First-principles data

Compound	Symmetry	Case	Theory	Remark	Result
AsGeSe	Pnna	Se-site Cl (Cl_Se)	DD-RSH-CAM	-	(+1/0) CTL above the VBM 1.67 eV; (+1/0) CTL below the CBM 0.89 eV; (0/−1) CTL above the VBM 1.72 eV; (0/−1) CTL below the CBM 0.84 eV
Si2N2O (disilicon dinitride oxide)	Cmc2_1	Si-site P (P_Si)	HSE06 hybrid DFT	some electrons of P_Si(-3) may be the host's own	(−1/−3) CTL above the VBM 6.01 eV; (−1/−3) CTL below the CBM 0.59 eV